First-principles data

Crystal, Symmetry, Functional, Result
Ga2Al2SbPAs2, Fmm2, GGA-PBEsol, unit-cell volume 752.1 Å³; number of formula units Z 4
La2Os3Rh, "P6_3/mmc, no. 194", r²SCAN, unit cell volume (Z = 2) 231.0 Å³
ordered Hf0.25Ti0.75, "Pm-3m, no. 221", LAK, conventional cell volume (4 atoms) 78.38 Å³
SrMgVO4, I4mm, GGA-PBE, volume of the unit cell (Z = 2) 170.7 Å³; volume per atom 12.19 Å³
IrPtZn2, "P4/mmm, no. 123", r²SCAN, volume of the unit cell 55.12 Å³; number of atoms in the cell 4
Co4SnP, P-6m2, GGA-PBE, unit cell volume (Z = 1) 73.12 Å³
VBeC, "P4/nmm, no. 129", GGA-PBE, unit cell volume 47.70 Å³; number of atoms in the cell 6
Ge2Sn2SeTe3, P4mm, SOGGA, unit cell volume 214.7 Å³; number of atoms in the cell 8
silver(I) fluoride, "Cmcm, no. 63", rev-vdW-DF2, volume of the unit cell (Z = 4) 115.4 Å³; volume per atom 14.43 Å³
CuZnVO4(OH), P212121, r²SCAN, cell volume V 393.1 Å³; number of formula units Z 4
AgTiMoO6, "P1, no. 1", r²SCAN, volume of the conventional unit cell (Z = 1) 108.6 Å³
MgAs2O6, "P-31m, no. 162", r²SCAN, unit cell volume 89.64 Å³; number of formula units Z 1
MnSn, P4/mmm, GGA-PBE, cell volume V 37.42 Å³; number of formula units Z 1
Rh2VSn, "I4/mmm, no. 139", r2SCANh, unit cell volume 121.6 Å³; number of formula units Z 2; volume per atom 15.20 Å³
Ca2La2Ag2Se3S3, "Pmn2_1, no. 31", r²SCAN, volume of the unit cell 569.3 Å³; number of formula units Z 2; volume per atom 23.72 Å³
NaCl-type cerium monoxide, -, r2SCAN+rVV10, conventional cell volume (8 atoms) 124.1 Å³